Crystal	Space group	System	Method	Remark	Result
TiSi₃₉C₄₀	Pm, No. 6	(100) surface	DFT (r2SCAN)	may be polar	surface formation energy 3.3 J m⁻²
Cs₂Hg₂UCl₆	C2/m, No. 12	-	r²SCAN+rVV10	-	electron density-of-states effective mass 9.7 m_e; effective conduction band density of states (300 K) 7.6e+20 per cm³; energy offset of the next same-spin conduction band 0.05 eV; energy separation to the opposite-spin conduction band minimum 0.76 eV; m*_DOS,h 20 m_e; effective valence band density of states (300 K) 2.2e+21 per cm³
EuMgHg₁₀Se₄S₈	P1, No. 1	-	hybrid DFT (HSE06)	-	calculated band gap 0.3 eV
Cs₂Cu₂TiSe₄	P4₂/mcm, No. 132	at a temperature of 300 K	r²SCAN+rVV10	-	3rd-order/2nd-order force ratio in percent for thermal displacements with classical statistics 22; percentage of the inverse lifetime of heat-carrying phonons due to four-phonon collisions 13; percentage of lattice thermal conductivity from wave-like tunnelling 6
ordered Sn₀.₅Ge₀.₅S₀.₂₅Te₀.₇₅	R3m, No. 160	+3% biaxial (0001) strain at constant perpendicular cell length	DFT (LDA)	-	strain energy 17.22 meV per atom; average in-plane stress (tensile positive) 3.255 GPa
Yb(IO3)3·2H2O	P-1	-	r²SCAN+rVV10	-	bulk modulus B0 34 GPa
BaBiAsO₆	P312, No. 149	-	DFT (r2SCAN)	-	volume per atom 16 Å³ per atom
CsSb₂S₄	P1̄, No. 2	hole transport	r²SCAN + SOC	-	S (900 K, doping 1e+18 cm⁻³) 687 μV K⁻¹; S (900 K, doping 1e+19 cm⁻³) 490 μV K⁻¹; S (900 K, doping 1e+20 cm⁻³) 294 μV K⁻¹; S (900 K, doping 1e+21 cm⁻³) 114 μV K⁻¹